1. SiB10P10 [I41md]: r²SCAN cell volume V (84 atoms) 1008 Å³, volume per atom 12.00 Å³
2. Rb2PdH2 [I4/mmm]: MACE-MPA-0 (machine-learned potential) cell volume V (Z = 2) 239.2 Å³
3. L12-ordered AgCu3: r²SCAN cell volume V 51.92 Å³, number of atoms in the cell 4
4. NbTeCl3 [C2]: r2SCAN+rVV10 cell volume V (20 atoms) 592.2 Å³
5. CsBaClI2 [P4/mmm]: GGA-PBE cell volume V (5 atoms) 280.0 Å³, volume per atom 56.01 Å³
6. GaAl3N2As2 [Cm]: HSE cell volume V (16 atoms) 250.6 Å³
7. Ba7GeTa16O48 [P31m]: GGA-PBEsol cell volume V 1107 Å³, number of formula units Z 1
8. Ag2O3 [Fdd2]: GGA-PBEsol cell volume V 493.1 Å³, number of formula units Z 8
9. HfSnGeSiO8 [Imm2]: r2SCAN+D3(BJ)-ATM cell volume V 249.5 Å³, number of atoms in the cell 24
10. BaInSiF [P4/nmm]: SCAN+rVV10 cell volume V 186.5 Å³, number of atoms in the cell 8, volume per atom 23.31 Å³
11. LaCu2Au4 [Cmcm]: r²SCAN cell volume V (Z = 8) 1033 Å³
12. L12 CrNi3 [Pm-3m]: vdW-DF2 cell volume V 47.95 Å³, number of formula units Z 1